Simulation summary

At the vdW-DF-cx level, Cl1 Nb1 S1 [P-3m1, No. 164] shows a ΔHf of -1.34 eV atom⁻¹.
At the DFT-PBEsol level, tetragonal BaO2 [I4/mmm] (+2.4% biaxial strain in the (001) plane) shows a frequency of the lowest Γ-point optical mode (negative values denote imaginary frequencies) of 99.00 cm-1.